We ran r2SCAN meta-GGA on CaZr<sub>2</sub>Pt<sub>2</sub> [I4/mmm] and found that its formation energy relative to the convex hull is 60 meV per atom, its cohesive energy is 5.89 eV atom⁻¹, its electronic density of states at the Fermi level N(E<sub>F</sub>) is 0.45 per eV per atom, its bare linear specific-heat coefficient γ<sub>b</sub> is 5.30 mJ/(mol K²), its mass density is 8.82 g/cm^3 and its ΔH<sub>f</sub> (incl. SOC) is -0.922 eV atom⁻¹.
We ran r2SCAN meta-GGA on Sc8AuGa2 [C2/m] and found that its formation energy relative to the convex hull is 96 meV per atom, its cohesive energy is 4.15 eV atom⁻¹, its electronic density of states at the Fermi level N(E<sub>F</sub>) is 0.71 per eV per atom, its bare linear specific-heat coefficient γ<sub>b</sub> is 18.5 mJ/(mol K²), its mass density is 4.78 g/cm^3 and its ΔH<sub>f</sub> (incl. SOC) is -0.405 eV atom⁻¹.